DFT results

Q: What does r²SCAN give for the C_O–Cu_i complex in monoclinic HfO2 (P21/c, #14) (remark: C_O–Cu_i(+7) may not be converged; C_O–Cu_i(+5) may not be converged; a level of C_O–Cu_i may be missing)?
A: The (7+/5+) CTL above the VBM is 1.10 eV.

Q: What does LDA give for the Ba-Ag-Tl-Al compound Ba2AgTl4Al3 (P-4m2, #115)?
A: The V/N is 25.7 Å³ per atom.

Q: What does r²SCAN give for manganese nickel silicide (Mn2NiSi) (I-4m2, #119)?
A: The Vzz at the Ni nucleus is 1.49 ×10²¹ V/m², the Ni quadrupolar asymmetry parameter ηQ is 0.00, the unsigned quadrupole coupling constant (QCC) of Ni is 5.86 MHz, the Ni NQR frequency ν_NQR (highest line) is 2.93 MHz, the Vzz at the Si nucleus is 0.92 ×10²¹ V/m² and the Si quadrupolar asymmetry parameter ηQ is 0.00.

Task: estimate the r²SCAN result for the V-Rh-Pt compound VRhPt2 (P4/mmm, #123).
Answer: elastic tensor component C11 389 GPa, elastic tensor component C12 199 GPa, elastic tensor component C13 185 GPa, elastic tensor component C33 379 GPa, elastic tensor component C44 161 GPa and elastic tensor component C66 167 GPa

Q: What does r²SCAN give for the Pt-Au-Sn compound PtAuSn2 (Pmmn, #59)?
A: The 450 nm reflectance is 55 %, the 550 nm reflectance is 60 %, the 633 nm reflectance is 61 % and the 650 nm reflectance is 62 %.

Task: estimate the r2SCAN+rVV10 result for CaMg2SbAs (P3m1, #156) (T = 600 K).
Answer: κ_lat 2.2 W/m·K, lattice thermal conductivity κl in the absence of isotopic disorder 2.2 W/m·K, κ_lat (grain size 100 nm) 1.7 W/m·K, thermal diffusivity of the lattice 1.4 mm²/s, volumetric heat capacity at constant volume 1.59 MJ/(m³ K) and heat-capacity-weighted anharmonic linewidth-to-frequency ratio in percent 3.1

Q: What does r2SCAN + spin-orbit coupling give for C12H13NO4S (P-1, #2)?
A: The valence-band spin splitting is 0.00 meV, the spin-splitting parameter α of the valence band is 0.00 eV Å, the conduction-band spin splitting is 0.00 meV and the spin-splitting strength α in the conduction band is 0.00 eV Å.

Q: What does r2SCAN + spin-orbit coupling give for conduction-band electrons in aluminum titanium oxide (Al4TiO8) (C2/m, #12)?
A: The S at carrier concentration 1e+18 cm⁻³ and T = 300 K is -703 μV/K, the S at carrier concentration 1e+19 cm⁻³ and T = 300 K is -505 μV/K, the S at carrier concentration 1e+20 cm⁻³ and T = 300 K is -306 μV/K and the S at carrier concentration 1e+21 cm⁻³ and T = 300 K is -99 μV/K.